Calculated properties

- Al2 Mg1 O6 Sn1 (space group P-3m1, no. 164): HSE06+D3(BJ) calculated VBM–CBM gap 1.59 eV